First-principles data

## LiSrAmTeO6 (Pc, monoclinic)
DFT-r2SCAN results
E_above_hull: 19 meV per atom
cohesive energy of the solid: 4.88 eV per atom
ρ: 7.50 g/cm³
formation enthalpy with spin-orbit coupling: -2.388 eV per atom